First-principles data

r²SCAN gives monoclinic Sc4Zn2Al5 [P2/m, #10] a Sc 3d projected DOS at the Fermi level (states/eV per Sc atom) of 1.08, a Zn 3d projected DOS at the Fermi level (states/eV per Zn atom) of 0.018 and an Al 3p projected DOS at the Fermi level (states/eV per Al atom) of 0.32.
r²SCAN gives orthorhombic Ce3Pt3In2Sn [Amm2, #38] a Sn 5p projected DOS at the Fermi level (states/eV per Sn atom) of 0.45.
r²SCAN predicts that monoclinic Ta2V4C3As3 [C2/c, #15] has a Ta 5d projected DOS at the Fermi level (states/eV per Ta atom) of 0.29, a V 3d projected DOS at the Fermi level (states/eV per V atom) of 1.05, a C 2p projected DOS at the Fermi level (states/eV per C atom) of 0.066, an As 4s projected DOS at the Fermi level (states/eV per As atom) of 0.013 and an As 4p projected DOS at the Fermi level (states/eV per As atom) of 0.13.
r²SCAN gives CaPd2B [P6222] a Ca 3d projected DOS at the Fermi level (states/eV per Ca atom) of 0.38, a Pd 4d projected DOS at the Fermi level (states/eV per Pd atom) of 0.25 and a B 2p projected DOS at the Fermi level (states/eV per B atom) of 0.64.
r²SCAN predicts that LaMgAg2 [Fm-3m] has a La 5d projected DOS at the Fermi level (states/eV per La atom) of 2.61, a La 4f projected DOS at the Fermi level (states/eV per La atom) of 0.15 and an Ag 4d projected DOS at the Fermi level (states/eV per Ag atom) of 0.088.
r²SCAN predicts that rhombohedral La6RuRhIr2 [R3, #146] has a La 5d projected DOS at the Fermi level (states/eV per La atom) of 0.47, a La 4f projected DOS at the Fermi level (states/eV per La atom) of 0.049, a Ru 4d projected DOS at the Fermi level (states/eV per Ru atom) of 0.25, a Rh 4d projected DOS at the Fermi level (states/eV per Rh atom) of 0.15 and an Ir 5d projected DOS at the Fermi level (states/eV per Ir atom) of 0.13.
r²SCAN predicts that hexagonal La6AgIn2 [P-62m, #189] has a La 5d projected DOS at the Fermi level (states/eV per La atom) of 1.05, a La 4f projected DOS at the Fermi level (states/eV per La atom) of 0.11, an Ag 4d projected DOS at the Fermi level (states/eV per Ag atom) of 0.040, an In 5s projected DOS at the Fermi level (states/eV per In atom) of 0.046 and an In 5p projected DOS at the Fermi level (states/eV per In atom) of 0.57.
r²SCAN gives monoclinic Mo2Ni8Pd [C2/m, #12] a Mo 4d projected DOS at the Fermi level (states/eV per Mo atom) of 0.96, a Ni 3d projected DOS at the Fermi level (states/eV per Ni atom) of 1.02 and a Pd 4d projected DOS at the Fermi level (states/eV per Pd atom) of 0.59.
r²SCAN predicts that MgRh3In2 [P-3m1] has a Rh 4d projected DOS at the Fermi level (states/eV per Rh atom) of 0.36, an In 5s projected DOS at the Fermi level (states/eV per In atom) of 0.017 and an In 5p projected DOS at the Fermi level (states/eV per In atom) of 0.10.
r2SCAN+rVV10 gives Sn3Bi8 [P-1] a Sn 5s projected DOS at the Fermi level (states/eV per Sn atom) of 0.092, a Sn 5p projected DOS at the Fermi level (states/eV per Sn atom) of 0.32, a Bi 6s projected DOS at the Fermi level (states/eV per Bi atom) of 0.036 and a Bi 6p projected DOS at the Fermi level (states/eV per Bi atom) of 0.42.
r2SCAN+rVV10 gives monoclinic FeRuSb6 [C2/m, #12] a Fe 3d projected DOS at the Fermi level (states/eV per Fe atom) of 0.26, a Ru 4d projected DOS at the Fermi level (states/eV per Ru atom) of 0.19, a Sb 5s projected DOS at the Fermi level (states/eV per Sb atom) of 0.007 and a Sb 5p projected DOS at the Fermi level (states/eV per Sb atom) of 0.14.
r²SCAN gives tetragonal Sc2NiSi2 [P4/mbm, #127] a Sc 3d projected DOS at the Fermi level (states/eV per Sc atom) of 0.59, a Ni 3d projected DOS at the Fermi level (states/eV per Ni atom) of 0.37 and a Si 3p projected DOS at the Fermi level (states/eV per Si atom) of 0.12.
r²SCAN predicts that cubic Yb3GaC [Pm-3m, #221] has an Yb 5d projected DOS at the Fermi level (states/eV per Yb atom) of 0.57, an Yb 4f projected DOS at the Fermi level (states/eV per Yb atom) of 2.41, a Ga 4s projected DOS at the Fermi level (states/eV per Ga atom) of 0.015, a Ga 4p projected DOS at the Fermi level (states/eV per Ga atom) of 1.14 and a C 2p projected DOS at the Fermi level (states/eV per C atom) of 0.75.
r2SCAN+rVV10 gives tetragonal Sr6P3O2 [I4/mmm, #139] a Sr 4d projected DOS at the Fermi level (states/eV per Sr atom) of 0.14, a P 3p projected DOS at the Fermi level (states/eV per P atom) of 1.46 and an O 2p projected DOS at the Fermi level (states/eV per O atom) of 0.092.
r2SCAN+rVV10 gives La4SbTeS2 [Imma] a La 5d projected DOS at the Fermi level (states/eV per La atom) of 0.69, a La 4f projected DOS at the Fermi level (states/eV per La atom) of 0.14, a Sb 5s projected DOS at the Fermi level (states/eV per Sb atom) of 0.002, a Sb 5p projected DOS at the Fermi level (states/eV per Sb atom) of 0.13, a Te 5s projected DOS at the Fermi level (states/eV per Te atom) of 0.002 and a Te 5p projected DOS at the Fermi level (states/eV per Te atom) of 0.086.
r²SCAN gives hexagonal Ca3NiGa3Si2 [P-62m, #189] a Ca 3d projected DOS at the Fermi level (states/eV per Ca atom) of 0.21, a Ni 3d projected DOS at the Fermi level (states/eV per Ni atom) of 0.23, a Ga 4s projected DOS at the Fermi level (states/eV per Ga atom) of 0.051, a Ga 4p projected DOS at the Fermi level (states/eV per Ga atom) of 0.25 and a Si 3p projected DOS at the Fermi level (states/eV per Si atom) of 0.32.
r2SCAN+rVV10 gives monoclinic Y4Bi2SbSe [P2/m, #10] an Y 4d projected DOS at the Fermi level (states/eV per Y atom) of 0.42, a Bi 6s projected DOS at the Fermi level (states/eV per Bi atom) of 0.002, a Bi 6p projected DOS at the Fermi level (states/eV per Bi atom) of 0.083, a Sb 5s projected DOS at the Fermi level (states/eV per Sb atom) of 0.003, a Sb 5p projected DOS at the Fermi level (states/eV per Sb atom) of 0.068 and a Se 4p projected DOS at the Fermi level (states/eV per Se atom) of 0.045.
r²SCAN predicts that tetragonal LaScGe [P4/nmm, #129] has a La 5d projected DOS at the Fermi level (states/eV per La atom) of 0.59, a La 4f projected DOS at the Fermi level (states/eV per La atom) of 0.076, a Sc 3d projected DOS at the Fermi level (states/eV per Sc atom) of 0.88, a Ge 4s projected DOS at the Fermi level (states/eV per Ge atom) of 0.012 and a Ge 4p projected DOS at the Fermi level (states/eV per Ge atom) of 0.098.
r2SCAN+rVV10 gives monoclinic Ba3Mg2Bi2Sb2 [C2/m, #12] a Ba 5d projected DOS at the Fermi level (states/eV per Ba atom) of 0.086, a Bi 6s projected DOS at the Fermi level (states/eV per Bi atom) of 0.001, a Bi 6p projected DOS at the Fermi level (states/eV per Bi atom) of 0.056, a Sb 5s projected DOS at the Fermi level (states/eV per Sb atom) of 0.013 and a Sb 5p projected DOS at the Fermi level (states/eV per Sb atom) of 0.20.
r²SCAN predicts that cubic MgRh7 [Fm-3m, #225] has a Rh 4d projected DOS at the Fermi level (states/eV per Rh atom) of 1.03.
r²SCAN predicts that monoclinic Ce5SmN6 [C2/m, #12] has a Ce 5d projected DOS at the Fermi level (states/eV per Ce atom) of 0.29, a Ce 4f projected DOS at the Fermi level (states/eV per Ce atom) of 1.69, a Sm 5d projected DOS at the Fermi level (states/eV per Sm atom) of 0.31 and a N 2p projected DOS at the Fermi level (states/eV per N atom) of 0.032.
r²SCAN predicts that KPtSn3 [I4mm] has a Pt 5d projected DOS at the Fermi level (states/eV per Pt atom) of 0.25, a Sn 5s projected DOS at the Fermi level (states/eV per Sn atom) of 0.079 and a Sn 5p projected DOS at the Fermi level (states/eV per Sn atom) of 0.49.
r2SCAN+U predicts that trigonal Sr3ScV2O9 [P-3m1, #164] has a Sr 4d projected DOS at the Fermi level (states/eV per Sr atom) of 0.020, a Sc 3d projected DOS at the Fermi level (states/eV per Sc atom) of 0.068, a V 3d projected DOS at the Fermi level (states/eV per V atom) of 0.95 and an O 2p projected DOS at the Fermi level (states/eV per O atom) of 0.059.
r²SCAN gives cubic MnNiCuIn [F-43m, #216] a Mn 3d projected DOS at the Fermi level (states/eV per Mn atom) of 0.40, a Ni 3d projected DOS at the Fermi level (states/eV per Ni atom) of 0.49, a Cu 3d projected DOS at the Fermi level (states/eV per Cu atom) of 0.11, an In 5s projected DOS at the Fermi level (states/eV per In atom) of 0.058 and an In 5p projected DOS at the Fermi level (states/eV per In atom) of 0.42.
r²SCAN gives tetragonal Ti2Co5ZnB2 [P4/mbm, #127] a Ti 3d projected DOS at the Fermi level (states/eV per Ti atom) of 0.41, a Co 3d projected DOS at the Fermi level (states/eV per Co atom) of 0.33, a Zn 3d projected DOS at the Fermi level (states/eV per Zn atom) of 0.020 and a B 2p projected DOS at the Fermi level (states/eV per B atom) of 0.084.
r²SCAN gives tetragonal ordered Ba0.2Ca0.8Ag [P4/mmm, #123] a Ba 5d projected DOS at the Fermi level (states/eV per Ba atom) of 1.21, a Ca 3d projected DOS at the Fermi level (states/eV per Ca atom) of 0.73 and an Ag 4d projected DOS at the Fermi level (states/eV per Ag atom) of 0.031.
r²SCAN gives Mo3Re2C [P4132] a Mo 4d projected DOS at the Fermi level (states/eV per Mo atom) of 0.93, a Re 5d projected DOS at the Fermi level (states/eV per Re atom) of 0.80 and a C 2p projected DOS at the Fermi level (states/eV per C atom) of 0.11.
r²SCAN gives tetragonal Ca5Cu2Ga [I4/mcm, #140] a Ca 3d projected DOS at the Fermi level (states/eV per Ca atom) of 0.42, a Cu 3d projected DOS at the Fermi level (states/eV per Cu atom) of 0.046, a Ga 4s projected DOS at the Fermi level (states/eV per Ga atom) of 0.020 and a Ga 4p projected DOS at the Fermi level (states/eV per Ga atom) of 0.84.
r²SCAN gives LaCu2As2O4Se2 [C2/m] a Se 4p projected DOS at the Fermi level (states/eV per Se atom) of 0.70.
r²SCAN gives tetragonal BaMg2Tl2 [I4/mmm, #139] a Ba 5d projected DOS at the Fermi level (states/eV per Ba atom) of 0.53, a Tl 6s projected DOS at the Fermi level (states/eV per Tl atom) of 0.032 and a Tl 6p projected DOS at the Fermi level (states/eV per Tl atom) of 0.73.
r²SCAN gives trigonal BiScOsO6 [P-31c, #163] a Bi 6s projected DOS at the Fermi level (states/eV per Bi atom) of 0.047, a Bi 6p projected DOS at the Fermi level (states/eV per Bi atom) of 0.049, a Sc 3d projected DOS at the Fermi level (states/eV per Sc atom) of 0.056, an Os 5d projected DOS at the Fermi level (states/eV per Os atom) of 1.49 and an O 2p projected DOS at the Fermi level (states/eV per O atom) of 0.30.
r²SCAN predicts that SrNi4Ga2 [I4/mcm] has a Sr 4d projected DOS at the Fermi level (states/eV per Sr atom) of 0.39, a Ni 3d projected DOS at the Fermi level (states/eV per Ni atom) of 0.92, a Ga 4s projected DOS at the Fermi level (states/eV per Ga atom) of 0.084 and a Ga 4p projected DOS at the Fermi level (states/eV per Ga atom) of 0.58.